HfTiCSb (P-3m1); DFT-r2SCAN; interband ε_2 at 0.5 eV 45; interband ε_2 at 0.75 eV 37; interband ε_2 at 1 eV 31; interband ε_2 at 1.25 eV 29; interband ε_2 at 1.5 eV 29; interband ε_2 at 2 eV 17
Ca3Ni4Zn2 (C2/m, #12); DFT-r2SCAN; interband ε_2 at 3 eV 8.8; interband ε_2 at 5 eV 3.1
La2RhPt3Ga4 (P-4m2, #115); DFT-r2SCAN; interband ε_2 at 3 eV 9.6; interband ε_2 at 5 eV 7.8
Sc2HfZrO (P4/mmm, #123); DFT-r2SCAN; interband ε_2 at 0.5 eV 89; interband ε_2 at 0.75 eV 43; interband ε_2 at 1 eV 30; interband ε_2 at 1.25 eV 24; interband ε_2 at 1.5 eV 27; interband ε_2 at 2 eV 18
Ag5Se2F2 (C2/m, #12); DFT-r2SCAN; interband ε_2 at 3 eV 4.1; interband ε_2 at 5 eV 4.9
Sr2RhPdGa4 (Amm2, #38); DFT-r2SCAN; interband ε_2 at 3 eV 8.1; interband ε_2 at 5 eV 4.6
Ta4NiGe (P4/mcc, #124); DFT-r2SCAN; interband ε_2 at 0.5 eV 61; interband ε_2 at 0.75 eV 39; interband ε_2 at 1 eV 38; interband ε_2 at 1.25 eV 29; interband ε_2 at 1.5 eV 32; interband ε_2 at 2 eV 24
Sr2Zn2GeSi (P-6m2, #187); DFT-r2SCAN; interband ε_2 at 3 eV 8.1; interband ε_2 at 5 eV 6.3